Computed values

HSE06 run on ZnCo2Ga [Fm-3m, #225] finished: unit cell volume (Z = 4) = 183.0 Å³
rVV10 run on As3PTe6 [Cm] finished: conventional cell volume (20 atoms) = 599.9 Å³
PBEsol run on HfTi3Mo2C4N2 [C2, #5] finished: cell volume V (24 atoms) = 244.4 Å³, volume per atom = 10.18 Å³
r²SCAN run on Mg2Cd2HgTe5 [R3m, #160] finished: unit-cell volume (hexagonal axes) = 1041 Å³, number of formula units Z = 3, volume per atom = 34.71 Å³
rev-vdW-DF2 run on MoZrSnSe6 [P312, #149] finished: unit cell volume (Z = 1) = 217.1 Å³, volume per atom = 24.13 Å³
HSE06 run on In2PdNi [P4/mmm, #123] finished: conventional cell volume = 65.62 Å³, number of atoms in the cell = 4
MEAM (force field) run on Ca5Mg [P4/mmm, #123] finished: volume of the unit cell = 234.4 Å³, number of atoms in the cell = 6
r2SCAN+rVV10 run on lizardite (Mg3Si2O5(OH)4) [P31m, #157] finished: cell volume V (Z = 1) = 175.7 Å³
revPBE run on SiO2 [Fd-3m] finished: unit cell volume (24 atoms) = 416.2 Å³
r²SCAN run on YNiCuZn [R3m, #160] finished: conventional cell volume (hexagonal axes, 12 atoms) = 202.4 Å³, volume per atom = 16.86 Å³
LDA run on Sn6SSe2Te3 [C2/m, #12] finished: cell volume V (24 atoms) = 660.1 Å³, volume per atom = 27.50 Å³
r²SCAN run on InPS [P21/m, #11] finished: unit cell volume = 124.1 Å³, number of formula units Z = 2
HSE06 run on Rb2SrSn2Se4 [C2/m, #12] finished: unit cell volume = 608.9 Å³, number of formula units Z = 2, volume per atom = 33.83 Å³
PBEsol run on ZnCd3SSeTe2 [Cm, #8] finished: volume of the unit cell = 455.7 Å³, number of formula units Z = 2
mBEEF run on LaRuCuB2 [I-4m2, #119] finished: conventional cell volume = 144.1 Å³, number of atoms in the cell = 10
HSEsol run on Rb16K7Rh8SnCl48 [Cm, #8] finished: cell volume (160 atoms) = 5128 Å³
r²SCAN run on ZnCd5Be2S4Te4 [Cm, #8] finished: unit cell volume = 838.0 Å³, number of atoms in the cell = 32
r2SCAN+rVV10 run on SrPb4Se5 [Immm] finished: cell volume (Z = 2) = 586.2 Å³
PBEsol run on Ca3Sc4Al5 [P4/mmm] finished: unit cell volume (12 atoms) = 273.4 Å³
PET-OMat-S (machine-learned potential) run on Ba3PtAu8 [R-3m] finished: unit-cell volume (hexagonal axes) = 851.3 Å³, number of formula units Z = 3
PET-OMAD-S (machine-learned potential) run on CuAuAgIn2Sn [Pmm2, #25] finished: unit-cell volume = 126.5 Å³, number of atoms in the cell = 6, volume per atom = 21.08 Å³
PBEsol run on TaNiAl2 [I4/mmm, #139] finished: unit cell volume = 115.7 Å³, number of atoms in the cell = 8
SevenNet-0 (machine-learned potential) run on SnSi2O6 [C2] finished: volume of the unit cell (18 atoms) = 270.0 Å³
r²SCAN run on ZnMoN2 [P-6m2, #187] finished: conventional cell volume (4 atoms) = 39.48 Å³, volume per atom = 9.870 Å³